Computed values

Pb2Si5C (Cmm2, #35) by LAK → unit cell volume 356.6 Å³, number of formula units Z 2
NiZrSe2 (P3m1) by r²SCAN → unit cell volume (Z = 1) 78.16 Å³, volume per atom 19.54 Å³
NaCaSbO4 (P2/m, #10) by r²SCAN → unit cell volume (Z = 2) 177.8 Å³
CdSnS2 (C2/m, #12) by HSE06 → unit cell volume 359.6 Å³, number of atoms in the cell 16
K2ThSnS4 (P2/m, #10) by r2SCAN+rVV10 → unit cell volume (8 atoms) 221.0 Å³, volume per atom 27.63 Å³
NbCu2 (P6/mmm, #191) by PET-OMAD-S (machine-learned potential) → unit cell volume 40.05 Å³, number of atoms in the cell 3
RaPt2O4 (P-1, #2) by r²SCAN → unit cell volume 211.7 Å³, number of atoms in the cell 14
HfVNi4 (Pmmn, #59) by PBEsol → unit cell volume 149.1 Å³, number of formula units Z 2, volume per atom 12.43 Å³
LiAgGa2 (Fm-3m, #225) by SevenNet-l3i5 (machine-learned potential) → unit cell volume 274.5 Å³, number of formula units Z 4
Mn3RhTe8 (R-3m, #166) by r2SCAN+rVV10 → unit cell volume (hexagonal axes, Z = 3) 958.0 Å³, volume per atom 26.61 Å³
Ge3Si (Pmc2_1, #26) by HSE06 → unit cell volume (8 atoms) 176.6 Å³
Ba2ZrSe4 (I4/mmm) by r2SCAN+rVV10 → unit cell volume 437.4 Å³, number of formula units Z 2
FeSi (Pm-3m, #221) by r2SCAN+rVV10 → unit cell volume 20.18 Å³, number of formula units Z 1
cubic SrZrO3 (Pm-3m, #221) by RPBE → unit cell volume (5 atoms) 74.33 Å³, volume per atom 14.87 Å³
GaAl3N3P (Amm2, #38) by PET-OMat-S (machine-learned potential) → unit cell volume (Z = 2) 208.2 Å³
Ru2Si3 (Pbcn) by r²SCAN → unit cell volume 549.2 Å³, number of formula units Z 8
Zr2TaSe5Te (Cm, #8) by r2SCAN+rVV10 → unit cell volume (Z = 2) 456.4 Å³
CaLaGa4 (Imm2, #44) by vdW-DF2 → unit cell volume 297.7 Å³, number of atoms in the cell 12
SnOS (P213) by PBEsol → unit cell volume 188.0 Å³, number of formula units Z 4, volume per atom 15.66 Å³
GeS2 (P3_121, #152) by HSE06 → unit cell volume 210.9 Å³, number of formula units Z 3, volume per atom 23.43 Å³
LiCuPdF6 (Pc) by r2SCAN+U → unit cell volume 204.3 Å³, number of formula units Z 2
Ti4Mo (R-3m, #166) by EAM (force field) → unit cell volume (hexagonal axes, 15 atoms) 259.8 Å³, volume per atom 17.32 Å³
GaTaMo2Te3 (P2_1/m, #11) by r2SCANh → unit cell volume (Z = 2) 366.0 Å³
ZrBeSi (P63/mmc) by revTPSS → unit cell volume (Z = 2) 85.97 Å³
YIr (P6_3/mmc, #194) by HISS (remark: doubtful: it relaxed to a cell whose proportions differ from the given one's by over 8%) → unit cell volume 89.19 Å³, number of atoms in the cell 4
Pd4PtInSi (P4/mmm, #123) by r²SCAN → unit cell volume 110.0 Å³, number of atoms in the cell 7
MgHg4Se4Te (I-4m2) by LDA → unit cell volume 575.8 Å³, number of atoms in the cell 20
Mn2Fe2Co3 (R3m, #160) by MEAM (force field) → unit cell volume (hexagonal axes, Z = 3) 245.1 Å³
Li6NiCo(CO3)2(PO4)2 (Pm) by r2SCAN+U → unit cell volume (Z = 1) 259.0 Å³
Pb4SSeTe2 (P2/m) by PBEsol → unit cell volume 240.6 Å³, number of atoms in the cell 8
Y3FeIn5 (P-62m) by r²SCAN (remark: not the ground state) → unit cell volume (9 atoms) 215.4 Å³
LiPtPd2 (Cmmm, #65) by r2SCAN-L → unit cell volume (8 atoms) 116.3 Å³, volume per atom 14.54 Å³